Computed values

| crystal | space group | case | functional | remark | result |
|---|---|---|---|---|---|
| Ca4PtO6 | No. 167 | 300 K | DFT (r2SCAN) | - | κ_L along a 3.2 W/m-K; b-direction phonon thermal conductivity k_ph 3.2 W/m-K; lattice thermal conductivity κ_l in the c direction 5.3 W/m-K |
| BaNd2ZnS5 | No. 140 | 300 K | DFT (r2SCAN) | - | κ_L 1.4 W/m-K; isotope-pure lattice thermal conductivity (LTC) 1.4 W/m-K; polycrystalline lattice thermal conductivity (100 nm grain size) 1.1 W/m-K; lattice contribution to the thermal diffusivity 0.86 mm²/s; isochoric heat capacity per unit volume 1.64 MJ/(m³ K); C_v-weighted anharmonic phonon linewidth as % of frequency 3.7 |
| SrSc2O4 (strontium scandate) | No. 62 | 600 K | DFT (r2SCAN) | - | κ_L 3.7 W/m-K; isotope-pure lattice thermal conductivity (LTC) 3.7 W/m-K; polycrystalline lattice thermal conductivity (100 nm grain size) 3.1 W/m-K; lattice contribution to the thermal diffusivity 1.2 mm²/s; isochoric heat capacity per unit volume 3.13 MJ/(m³ K); C_v-weighted anharmonic phonon linewidth as % of frequency 4.0 |
| MoN2 (molybdenum dinitride) | No. 194 | 600 K | DFT (r2SCAN) | - | κ_L along a 59 W/m-K; b-direction phonon thermal conductivity k_ph 59 W/m-K; lattice thermal conductivity κ_l in the c direction 63 W/m-K |
| AlOCl | Pmmn | at 300 K | r2SCAN+rVV10 | - | κ_L along a 32 W/m-K; b-direction phonon thermal conductivity k_ph 26 W/m-K; lattice thermal conductivity κ_l in the c direction 3.6 W/m-K |
| Mg2MnSe3 | No. 44 | 300 K | r2SCAN+rVV10 | - | κ_L along a 15 W/m-K; b-direction phonon thermal conductivity k_ph 14 W/m-K; lattice thermal conductivity κ_l in the c direction 14 W/m-K |
| Ni2InSbO6 | R3 | at 600 K | r2SCAN+U | - | κ_L along a 5.9 W/m-K; b-direction phonon thermal conductivity k_ph 5.9 W/m-K; lattice thermal conductivity κ_l in the c direction 6.2 W/m-K |
| double perovskite Sr2ErRuO6 | - | 600 K | DFT (r2SCAN) | - | κ_L along a 1.8 W/m-K; b-direction phonon thermal conductivity k_ph 1.8 W/m-K; lattice thermal conductivity κ_l in the c direction 1.9 W/m-K |
| Gd7O12 | No. 148 | 600 K | DFT (r2SCAN) | metallic, and in good metals electrons carry most of the heat; the lattice part leaves out scattering by electrons, so may be too high | κ_L 1.8 W/m-K; isotope-pure lattice thermal conductivity (LTC) 1.8 W/m-K; polycrystalline lattice thermal conductivity (100 nm grain size) 1.6 W/m-K; lattice contribution to the thermal diffusivity 0.68 mm²/s; isochoric heat capacity per unit volume 2.71 MJ/(m³ K); C_v-weighted anharmonic phonon linewidth as % of frequency 6.2 |
| BaZnGeSe4 | Ama2 | at 600 K | r2SCAN+rVV10 | - | κ_L 0.99 W/m-K; isotope-pure lattice thermal conductivity (LTC) 0.99 W/m-K; polycrystalline lattice thermal conductivity (100 nm grain size) 0.79 W/m-K; lattice contribution to the thermal diffusivity 0.69 mm²/s; isochoric heat capacity per unit volume 1.43 MJ/(m³ K); C_v-weighted anharmonic phonon linewidth as % of frequency 4.1 |
| CaScIrO6 | No. 163 | 600 K | DFT (r2SCAN) | - | κ_L 2.3 W/m-K; isotope-pure lattice thermal conductivity (LTC) 2.3 W/m-K; polycrystalline lattice thermal conductivity (100 nm grain size) 1.9 W/m-K; lattice contribution to the thermal diffusivity 0.79 mm²/s; isochoric heat capacity per unit volume 2.95 MJ/(m³ K); C_v-weighted anharmonic phonon linewidth as % of frequency 4.8 |
| BiMnVO5 | P-1 | at 300 K | r2SCAN+U | - | κ_L 3.3 W/m-K; isotope-pure lattice thermal conductivity (LTC) 3.3 W/m-K; polycrystalline lattice thermal conductivity (100 nm grain size) 2.3 W/m-K; lattice contribution to the thermal diffusivity 1.4 mm²/s; isochoric heat capacity per unit volume 2.28 MJ/(m³ K); C_v-weighted anharmonic phonon linewidth as % of frequency 3.0 |
| ThGeO4 | I41/a | at 300 K | DFT (r2SCAN) | - | κ_L 8.7 W/m-K; isotope-pure lattice thermal conductivity (LTC) 8.7 W/m-K; polycrystalline lattice thermal conductivity (100 nm grain size) 5.1 W/m-K; lattice contribution to the thermal diffusivity 3.5 mm²/s; isochoric heat capacity per unit volume 2.47 MJ/(m³ K); C_v-weighted anharmonic phonon linewidth as % of frequency 1.2 |
| LaPtAlO6 | No. 149 | 300 K | DFT (r2SCAN) | - | κ_L 3.9 W/m-K; isotope-pure lattice thermal conductivity (LTC) 3.9 W/m-K; polycrystalline lattice thermal conductivity (100 nm grain size) 3.1 W/m-K; lattice contribution to the thermal diffusivity 1.6 mm²/s; isochoric heat capacity per unit volume 2.41 MJ/(m³ K); C_v-weighted anharmonic phonon linewidth as % of frequency 1.7 |
| Ba4SeS3 | P2/m | at 600 K | r2SCAN+rVV10 | - | κ_L along a 1.8 W/m-K; b-direction phonon thermal conductivity k_ph 1.9 W/m-K; lattice thermal conductivity κ_l in the c direction 2.1 W/m-K |
| Zr5Ge4 | P41212 | at 300 K | DFT (r2SCAN) | metallic, and in good metals electrons carry most of the heat; the lattice part leaves out scattering by electrons, so may be too high | κ_L along a 4.8 W/m-K; b-direction phonon thermal conductivity k_ph 4.8 W/m-K; lattice thermal conductivity κ_l in the c direction 4.2 W/m-K |
| KPrF4 | No. 62 | 300 K | DFT (r2SCAN) | - | κ_L 2.6 W/m-K; isotope-pure lattice thermal conductivity (LTC) 2.6 W/m-K; polycrystalline lattice thermal conductivity (100 nm grain size) 2.1 W/m-K; lattice contribution to the thermal diffusivity 1.1 mm²/s; isochoric heat capacity per unit volume 2.42 MJ/(m³ K); C_v-weighted anharmonic phonon linewidth as % of frequency 3.1 |
| Li4SrBi2 | R-3m | at 300 K | DFT (r2SCAN) | - | κ_L along a 2.7 W/m-K; b-direction phonon thermal conductivity k_ph 2.7 W/m-K; lattice thermal conductivity κ_l in the c direction 1.6 W/m-K |
| sodalite-type Li4Al3Ge3O12Br | - | 300 K | DFT (r2SCAN) | - | κ_L 7.1 W/m-K; isotope-pure lattice thermal conductivity (LTC) 7.1 W/m-K; polycrystalline lattice thermal conductivity (100 nm grain size) 3.5 W/m-K; lattice contribution to the thermal diffusivity 3.4 mm²/s; isochoric heat capacity per unit volume 2.07 MJ/(m³ K); C_v-weighted anharmonic phonon linewidth as % of frequency 1.6 |
| GeAsP | No. 5 | 300 K | r2SCAN+rVV10 | - | κ_L 15 W/m-K; isotope-pure lattice thermal conductivity (LTC) 16 W/m-K; polycrystalline lattice thermal conductivity (100 nm grain size) 5.5 W/m-K; lattice contribution to the thermal diffusivity 10 mm²/s; isochoric heat capacity per unit volume 1.47 MJ/(m³ K); C_v-weighted anharmonic phonon linewidth as % of frequency 0.54 |
| Ga2AlCrO6 | No. 146 | 600 K | r2SCAN+U | - | κ_L 7.0 W/m-K; isotope-pure lattice thermal conductivity (LTC) 7.0 W/m-K; polycrystalline lattice thermal conductivity (100 nm grain size) 5.0 W/m-K; lattice contribution to the thermal diffusivity 1.7 mm²/s; isochoric heat capacity per unit volume 4.01 MJ/(m³ K); C_v-weighted anharmonic phonon linewidth as % of frequency 2.9 |
| Ca2Si9B36C | No. 8 | 300 K | DFT (r2SCAN) | metallic, and in good metals electrons carry most of the heat; the lattice part leaves out scattering by electrons, so may be too high | κ_L 32 W/m-K; isotope-pure lattice thermal conductivity (LTC) 33 W/m-K; polycrystalline lattice thermal conductivity (100 nm grain size) 9.2 W/m-K; lattice contribution to the thermal diffusivity 15 mm²/s; isochoric heat capacity per unit volume 2.18 MJ/(m³ K); C_v-weighted anharmonic phonon linewidth as % of frequency 0.34 |
| Al2CrS4 | I-4 | at 600 K | DFT (r2SCAN) | - | κ_L 3.1 W/m-K; isotope-pure lattice thermal conductivity (LTC) 3.1 W/m-K; polycrystalline lattice thermal conductivity (100 nm grain size) 2.2 W/m-K; lattice contribution to the thermal diffusivity 1.7 mm²/s; isochoric heat capacity per unit volume 1.82 MJ/(m³ K); C_v-weighted anharmonic phonon linewidth as % of frequency 2.9 |
| CuAlHfS4 | Imma | at 600 K | DFT (r2SCAN) | - | κ_L 1.9 W/m-K; isotope-pure lattice thermal conductivity (LTC) 1.9 W/m-K; polycrystalline lattice thermal conductivity (100 nm grain size) 1.3 W/m-K; lattice contribution to the thermal diffusivity 0.88 mm²/s; isochoric heat capacity per unit volume 2.14 MJ/(m³ K); C_v-weighted anharmonic phonon linewidth as % of frequency 7.8 |